Calculated properties

WTaNaO6 in R3 was studied in r²SCAN, where its net magnetic moment μ equals 0.00 μ_B/atom.